Formula, Symmetry, Method, Result
In₂HfZrF₁₀, "Cm, No. 8", GGA-PBEsol, volume of the conventional unit cell 588.7 Å³; number of formula units Z 2
NbCu₂Al, "P4/mmm, No. 123", PET-OMAD-S (machine-learned potential), volume of the unit cell 54.50 Å³; number of formula units Z 1; volume per atom 13.63 Å³
YNiAl, P-62m, r2SCAN+rVV10, unit cell volume 161.0 Å³; number of formula units Z 3
LaAuZn, "P6̄m2, No. 187", GGA-PBEsol, unit cell volume (Z = 1) 67.02 Å³